Calculated properties

Task: estimate the r2SCAN meta-GGA result for CaAg₂ in P6/mmm.
Answer: conventional cell volume (Z = 1) 69.96 Å³

Q: What does PET-MAD-S 1.6+D3(BJ) (machine-learned potential) give for K₂Au₂I₃Cl₃ in Fmm2?
A: The unit cell volume is 1327 Å³ and the number of formula units Z is 4.

Q: What does HSE06 hybrid DFT give for FeF3 in Im-3?
A: The volume of the unit cell (32 atoms) is 449.6 Å³.

Task: estimate the MS-PBEl result for Hf₄AgZnN₂ in P6̄m2.
Answer: conventional cell volume (8 atoms) 125.5 Å³

Task: estimate the r2SCAN+U result for Ni3Mn3V4O16 in R32.
Answer: volume of the conventional unit cell (hexagonal axes, Z = 6) 1761 Å³

Q: What does DFT (PBEsol) give for ZrV2W3 in Cmmm?
A: The unit cell volume (12 atoms) is 187.1 Å³ and the volume per atom is 15.59 Å³.

Task: estimate the DFT (PBEsol) result for BAl2P2As in P3m1.
Answer: unit cell volume 109.3 Å³ and number of formula units Z 1

Task: estimate the r2SCAN meta-GGA result for Mg₂Pd₂Ga in Immm.
Answer: unit cell volume (Z = 2) 172.8 Å³

Task: estimate the LAK result for rock salt lead telluride.
Answer: volume of the unit cell 302.3 Å³ and number of formula units Z 4

Task: estimate the r2SCAN meta-GGA result for Ti2TaVGe2 in P-4m2.
Answer: unit cell volume (Z = 1) 95.73 Å³

Task: estimate the r2SCAN meta-GGA result for Sc₂TiO₅ in Cmc2₁.
Answer: unit cell volume 398.7 Å³ and number of atoms in the cell 32

Q: What does r2SCAN-L give for Y2NiZn in P4/mmm?
A: The conventional cell volume is 83.15 Å³ and the number of formula units Z is 1.

Task: estimate the DFT-LDA result for AuCu₃Sn₄ in C2.
Answer: unit-cell volume 601.0 Å³, number of atoms in the cell 32 and volume per atom 18.78 Å³

Q: What does r2SCAN+rVV10 give for C₁₀H₁₈Cl₂O₂ in P2₁?
A: The unit-cell volume (64 atoms) is 547.2 Å³ and the volume per atom is 8.550 Å³.

Task: estimate the rigid-ion Morse (force field) result for Ba₂ZrSnO₆ in Fm3̄m.
Answer: unit-cell volume 575.8 Å³ and number of atoms in the cell 40

Task: estimate the r2SCAN meta-GGA result for Ag₂Ta₄O₁₁ in C2/c.
Answer: unit-cell volume 861.6 Å³ and number of atoms in the cell 68

Q: What does PET-OMAD-S (machine-learned potential) give for monoclinic dicopper tin trisulfide?
A: The volume of the conventional unit cell is 468.4 Å³ and the number of atoms in the cell is 24.

Task: estimate the r2SCAN+rVV10 result for MgZn₂BeTe₄ in I4̄2m.
Answer: unit cell volume (Z = 2) 445.4 Å³

Q: What does r2SCANh give for K15AgN16O16F32 in Cm?
A: The volume of the conventional unit cell is 2464 Å³ and the number of atoms in the cell is 160.

Q: What does r2SCAN+rVV10 give for RbZn₄P₃ in P4/mmm?
A: The unit-cell volume (Z = 1) is 161.7 Å³ and the volume per atom is 20.21 Å³.

Task: estimate the HSE06 hybrid DFT result for KScSe₂ in R3̄m.
Answer: unit cell volume (hexagonal axes) 314.0 Å³ and number of formula units Z 3

Task: estimate the DFT (PBE) result for YScAl2O6 in P21/c.
Answer: cell volume V 230.9 Å³ and number of formula units Z 2

Task: estimate the r2SCAN meta-GGA result for Na3CeRh2Se6 in C2/m.
Answer: unit cell volume 538.3 Å³ and number of formula units Z 2

Q: What does optB88-vdW give for CuAu-type GaInP₂?
A: The unit cell volume (4 atoms) is 95.66 Å³.